Calculated properties

1. Ba2NBr (R3m): r2SCAN+rVV10 shifted to the HSE06 gap calculated onset above band gap 0.18 eV, onset of direct absorption at 10 per μm 3.04 eV, direct absorption at 589 nm 0.00 per μm, efficiency of an ideal solar cell 0.5 μm thick by direct absorption 13.6 %
2. NiGeIrO6 (P-31c): r2SCAN+U shifted to the HSE06 gap calculated onset above band gap 0.08 eV, onset of direct absorption at 10 per μm 1.68 eV, direct absorption at 589 nm 45 per μm, efficiency of an ideal solar cell 0.5 μm thick by direct absorption 29.8 %
3. Zn3GaAlSe6 (R3): r2SCAN shifted to the HSE06 gap calculated onset above band gap 0.09 eV, onset of direct absorption at 10 per μm 3.72 eV, direct absorption at 589 nm 0.00 per μm, efficiency of an ideal solar cell 0.5 μm thick by direct absorption 9.2 %
4. Cs3SbSe4 (Pnma): r2SCAN+rVV10 shifted to the HSE06 gap calculated onset above band gap 0.18 eV, onset of direct absorption at 10 per μm 2.86 eV, direct absorption at 589 nm 0.00 per μm, efficiency of an ideal solar cell 0.5 μm thick by direct absorption 8.0 %
5. YCu3S3 (R-3): r2SCAN shifted to the HSE06 gap calculated onset above band gap 0.47 eV, onset of direct absorption at 10 per μm 2.92 eV, direct absorption at 589 nm 0.00 per μm, efficiency of an ideal solar cell 0.5 μm thick by direct absorption 7.9 %
6. Tl2Se3 (C2/c): r2SCAN+rVV10 shifted to the HSE06 gap calculated onset above band gap 0.33 eV, onset of direct absorption at 10 per μm 1.88 eV, direct absorption at 589 nm 22 per μm, efficiency of an ideal solar cell 0.5 μm thick by direct absorption 23.6 %
7. MgB7 (Imma): r2SCAN shifted to the HSE06 gap calculated onset above band gap 0.60 eV, onset of direct absorption at 10 per μm 2.96 eV, direct absorption at 589 nm 0.00 per μm, efficiency of an ideal solar cell 0.5 μm thick by direct absorption 6.9 %
8. Mn2Ti2O7 (C2/m): r2SCAN+U shifted to the HSE06 gap calculated onset above band gap 0.49 eV, onset of direct absorption at 10 per μm 2.10 eV, efficiency of an ideal solar cell 0.5 μm thick by direct absorption 14.9 %
9. LiV2O5 (Pnma): r2SCAN+U shifted to the HSE06 gap calculated onset above band gap 0.00 eV, onset of direct absorption at 10 per μm 2.23 eV, direct absorption at 589 nm 0.00 per μm, efficiency of an ideal solar cell 0.5 μm thick by direct absorption 15.5 %
10. CsLiPuS3 (P2_1/m): r2SCAN+rVV10 shifted to the HSE06 gap calculated onset above band gap 0.04 eV, onset of direct absorption at 10 per μm 2.63 eV, direct absorption at 589 nm 5.5 per μm, efficiency of an ideal solar cell 0.5 μm thick by direct absorption 26.1 %
11. SrCuCrSe3 (P21/m): r2SCAN shifted to the HSE06 gap calculated onset above band gap 0.13 eV, onset of direct absorption at 10 per μm 2.11 eV, direct absorption at 589 nm 9.9 per μm, efficiency of an ideal solar cell 0.5 μm thick by direct absorption 26.2 %
12. KLuPo2 (R-3m): r2SCAN+rVV10 shifted to the HSE06 gap calculated onset above band gap 0.53 eV, onset of direct absorption at 10 per μm 2.58 eV, direct absorption at 589 nm 0.00 per μm, efficiency of an ideal solar cell 0.5 μm thick by direct absorption 12.8 %
13. LiYZnP2 (P3m1): r2SCAN shifted to the HSE06 gap calculated onset above band gap 1.10 eV, onset of direct absorption at 10 per μm 2.29 eV, direct absorption at 589 nm 0.00 per μm, efficiency of an ideal solar cell 0.5 μm thick by direct absorption 7.5 %
14. Sr2MgBiSb (Cmc21): r2SCAN+rVV10 shifted to the HSE06 gap calculated onset above band gap 0.22 eV, onset of direct absorption at 10 per μm 2.15 eV, direct absorption at 589 nm 8.2 per μm, efficiency of an ideal solar cell 0.5 μm thick by direct absorption 25.4 %
15. Ba11InAs9 (Iba2): r2SCAN+rVV10 shifted to the HSE06 gap calculated onset above band gap 0.12 eV, onset of direct absorption at 10 per μm 1.87 eV, direct absorption at 589 nm 20 per μm, efficiency of an ideal solar cell 0.5 μm thick by direct absorption 28.0 %
16. Li3CrO4 (P2_12_12_1): r2SCAN+U shifted to the HSE06 gap calculated onset above band gap 0.02 eV, onset of direct absorption at 10 per μm 2.51 eV, direct absorption at 589 nm 0.00 per μm, efficiency of an ideal solar cell 0.5 μm thick by direct absorption 8.4 %
17. RbKSr2Bi2 (P4mm): r2SCAN+rVV10 shifted to the HSE06 gap calculated onset above band gap 0.35 eV, onset of direct absorption at 10 per μm 2.11 eV, direct absorption at 589 nm 9.8 per μm, efficiency of an ideal solar cell 0.5 μm thick by direct absorption 22.4 %
18. ordered Cd0.75Zn0.25Te (I-42m): r2SCAN+rVV10 shifted to the HSE06 gap calculated onset above band gap 0.03 eV, onset of direct absorption at 10 per μm 2.91 eV, direct absorption at 589 nm 3.9 per μm, efficiency of an ideal solar cell 0.5 μm thick by direct absorption 26.9 %
19. AuGaTe2 (P1): r2SCAN+rVV10 shifted to the HSE06 gap calculated onset above band gap 0.62 eV, onset of direct absorption at 10 per μm 2.03 eV, direct absorption at 589 nm 14 per μm, efficiency of an ideal solar cell 0.5 μm thick by direct absorption 15.2 %
20. Li2PbTiCl8 (P-1): r2SCAN+rVV10 shifted to the HSE06 gap calculated onset above band gap 0.02 eV, onset of direct absorption at 10 per μm 2.56 eV, direct absorption at 589 nm 0.00 per μm, efficiency of an ideal solar cell 0.5 μm thick by direct absorption 11.7 %
21. Ca2BiCrO6 (Cmc2_1): r2SCAN+U shifted to the HSE06 gap calculated onset above band gap 0.09 eV, onset of direct absorption at 10 per μm 4.52 eV, direct absorption at 589 nm 0.00 per μm, efficiency of an ideal solar cell 0.5 μm thick by direct absorption 4.8 %
22. BiAlTeCl4 (I-4): r2SCAN shifted to the HSE06 gap with spin–orbit coupling calculated onset above band gap 0.78 eV, onset of direct absorption at 10 per μm 2.87 eV, direct absorption at 589 nm 0.024 per μm, efficiency of an ideal solar cell 0.5 μm thick by direct absorption 12.2 %
23. RaFeAtO6 (P312): r2SCAN+U shifted to the HSE06 gap calculated onset above band gap 0.42 eV, onset of direct absorption at 10 per μm 3.49 eV, direct absorption at 589 nm 0.29 per μm, efficiency of an ideal solar cell 0.5 μm thick by direct absorption 13.9 %
24. KLiZrSe3 (P2_1/m): r2SCAN+rVV10 shifted to the HSE06 gap calculated onset above band gap 0.23 eV, onset of direct absorption at 10 per μm 2.20 eV
25. CoPuBr6 (C2/m): r2SCAN+U+rVV10 shifted to the HSE06 gap calculated onset above band gap 0.10 eV, onset of direct absorption at 10 per μm 2.56 eV, direct absorption at 589 nm 0.81 per μm, efficiency of an ideal solar cell 0.5 μm thick by direct absorption 17.0 %
26. CaLa4Cu6S10 (P-1): r2SCAN shifted to the HSE06 gap calculated onset above band gap 0.27 eV, onset of direct absorption at 10 per μm 3.02 eV, direct absorption at 589 nm 0.00 per μm, efficiency of an ideal solar cell 0.5 μm thick by direct absorption 7.3 %
27. Sr2MnMoO6 (P1): r2SCAN+U shifted to the HSE06 gap calculated onset above band gap 0.54 eV, onset of direct absorption at 10 per μm 1.56 eV, direct absorption at 589 nm 23 per μm, efficiency of an ideal solar cell 0.5 μm thick by direct absorption 18.8 %
28. Rb2PbCeSe4 (P2/m): r2SCAN+rVV10 shifted to the HSE06 gap calculated onset above band gap 0.36 eV, onset of direct absorption at 10 per μm 2.07 eV, direct absorption at 589 nm 11 per μm, efficiency of an ideal solar cell 0.5 μm thick by direct absorption 24.4 %
29. AgPtF6 (C2/c): r2SCAN shifted to the HSE06 gap calculated onset above band gap 0.06 eV, onset of direct absorption at 10 per μm 1.72 eV, efficiency of an ideal solar cell 0.5 μm thick by direct absorption 28.7 %
30. FrCu(SO4)2 (P-1): r2SCAN shifted to the HSE06 gap calculated onset above band gap 0.03 eV, onset of direct absorption at 10 per μm 2.40 eV, direct absorption at 589 nm 0.00 per μm, efficiency of an ideal solar cell 0.5 μm thick by direct absorption 17.3 %
31. CdSbAt (P2_1/m): r2SCAN shifted to the HSE06 gap with spin–orbit coupling calculated onset above band gap 0.00 eV, onset of direct absorption at 10 per μm 1.84 eV, direct absorption at 589 nm 11 per μm, efficiency of an ideal solar cell 0.5 μm thick by direct absorption 14.6 %
32. Ag2PbHgBr6 (R3): r2SCAN+rVV10 shifted to the HSE06 gap calculated onset above band gap 0.32 eV, onset of direct absorption at 10 per μm 2.75 eV, direct absorption at 589 nm 0.00 per μm, efficiency of an ideal solar cell 0.5 μm thick by direct absorption 7.8 %